According to HSE06, with r²SCAN's spin-orbit correction, Ba<sub>3</sub>CaMg<sub>5</sub>Bi<sub>6</sub> (No. 157) (wavelength: 980, thickness: 1000, diameter: 20, bias: 1, gap: HSE06, bands: hse06) has a theoretical band gap in the photodiode of 0.59 eV.
At the r2SCAN level, columbite CuNb<sub>2</sub>O<sub>6</sub> (at 300 K) shows a lattice thermal conductivity (a) of 3.5 W/(m K), a lattice thermal conductivity (b) of 5.5 W/(m K) and a lattice thermal conductivity (c) of 5.0 W/(m K).
At the PET-OMat-S+D3(BJ) (machine-learned potential) level, TiSeHI (No. 160) shows a lowest optical phonon at the zone centre (negative if imaginary) of 111.6 cm⁻¹.
At the r2SCAN level, Sn migration by the vacancy mechanism in SnO2 (rutile, charge -4) (remark: In 72 sites r2SCAN's value is 2.70 eV, so it may not be converged with the cell's size; not checked against measurements) shows a migration barrier (one hop, over the shortest distance, 3.20 Å) of 2.44 eV.
According to r²SCAN + SOC, electrons in Ag3PO4 (C2/c) (remark: The undoped crystal's own electrons and holes change the coefficient by 10 μV/K or more up to 10¹⁸ per cm³ at 900 K, and the second set's often at heavier doping and lower temperature too. Those values hang on the gap, and on giving electrons and holes the same relaxation time. r2SCAN usually makes a gap too narrow. HSE06 gives these bands a gap of 1.76 eV) has a Seebeck coefficient at 900 K (doping 1e+18 per cm³) of -364 μV/K, a Seebeck coefficient at 900 K (doping 1e+19 per cm³) of -366 μV/K and a Seebeck coefficient at 900 K (doping 1e+20 per cm³) of -187 μV/K.
According to r2SCAN, DyPtGe (No. 62) has a resistivity times mean free path along worst axis of 25.9 ×10⁻¹⁶ Ω m².
At the r²SCAN+rVV10 with HSE06 band edges level, HfO<sub>2</sub>(010) [Pbca] on NiWO<sub>4</sub>(120) shows a valence offset (film less substrate) of 0.188 eV and a conduction offset (film less substrate) of 2.31 eV.
According to r2SCAN, V<sub>8</sub>Mo<sub>3</sub> (No. 12) has an energy of formation of -0.08 eV per atom.